DFT results

| Formula | Space group | Method | Remark | Result |
|---|---|---|---|---|
| cubic CsPbBr3 | Pm-3m | DFT (PBE) | - | cell volume 218.2 Å³; number of atoms in the cell 5; volume per atom 43.63 Å³ |
| SrMgCu2Si2 | P-3m1 | DFT (LDA) | - | cell volume 104.1 Å³; number of formula units Z 1 |
| Zr2VC3 | I4/mmm | DFT (r2SCAN) | - | cell volume 141.6 Å³; number of formula units Z 2 |
| monoclinic ZnMgO$_2$ | C2/m | DFT (r2SCAN) | - | cell volume 152.1 Å³; number of formula units Z 4 |
| face-centered cubic Au | - | DFT (r2SCAN) | - | cell volume (4 atoms) 70.26 Å³ |
| hexagonal Ga$_2$Mg | P6/mmm | BLYP | - | cell volume 62.81 Å³; number of atoms in the cell 3 |
| monoclinic In$_2$MgSr$_2$ | C2/m | DFT (r2SCAN) | - | cell volume 660.4 Å³; number of formula units Z 4 |
| Ba8PtHf7O24 | P-3m1 | r2SCAN+rVV10 | - | cell volume (Z = 1) 587.2 Å³ |
| trigonal Pb$_2$Pt$_3$Ti$_3$Si | P3m1 | DFT (PBEsol) | - | cell volume (9 atoms) 172.2 Å³ |
| monoclinic GaAuSe$_2$O$_8$ | C2/m | hybrid DFT (HSE06) | - | cell volume (Z = 2) 383.0 Å³ |
| monoclinic FeS$_2$O$_6$F$_2$ | C2 | r2SCAN+U | - | cell volume 286.2 Å³; number of atoms in the cell 22; volume per atom 13.01 Å³ |
| orthorhombic Al$_2$HfSi | Cmcm | DFT (r2SCAN) | - | cell volume (Z = 4) 261.2 Å³ |
| Ni5Sb | R32 | DFT (r2SCAN) | - | cell volume (hexagonal axes) 214.0 Å³; number of atoms in the cell 18 |
| orthorhombic Ge$_2$Si | Pmn2$_1$ | PET-OMAD-S+D3(BJ) (machine-learned potential) | - | cell volume 253.6 Å³; number of formula units Z 4 |
| orthorhombic FeTiSi | Pnma | vdW-DF3-opt2 | - | cell volume 155.2 Å³; number of formula units Z 4; volume per atom 12.94 Å³ |
| trigonal MnCo$_2$Fe$_3$ | P$\bar{3}$m1 | SevenNet-0 (machine-learned potential) | - | cell volume (6 atoms) 64.73 Å³ |
| rhombohedral BeMgSe$_2$ | R$\bar{3}$m | vdW-DF-cx | doubtful: the cell isn't fully relaxed | cell volume (hexagonal axes) 213.5 Å³; number of atoms in the cell 12; volume per atom 17.79 Å³ |
| orthorhombic Au$_2$Pd$_2$Sr$_3$Si$_4$ | Immm | DFT (r2SCAN) | - | cell volume 473.7 Å³; number of atoms in the cell 22 |
| trigonal AlGa$_2$ScN$_4$ | P3m1 | DFT (r2SCAN) | - | cell volume 95.00 Å³; number of formula units Z 1 |
| orthorhombic Bi$_5$Hf$_4$Sb$_3$ | Fmm2 | hybrid DFT (HSE06) | - | cell volume 1232 Å³; number of atoms in the cell 48 |
| tetragonal ordered Ba$_{0.5}$Sr$_{0.5}$TiO$_3$ | P4/mmm | DFT (LDA) | - | cell volume (10 atoms) 119.0 Å³ |
| trigonal BiSbI$_6$ | P312 | MACE-MPA-0+D3(BJ) (machine-learned potential) | - | cell volume 333.0 Å³; number of formula units Z 1 |
| tetragonal CsLuO$_4$ | I4$_1$/a | r2SCANh | - | cell volume (Z = 4) 436.8 Å³ |
| monoclinic GaRbH$_3$ | P2$_1$/c | DFT (r2SCAN) | - | cell volume (20 atoms) 373.6 Å³; volume per atom 18.68 Å³ |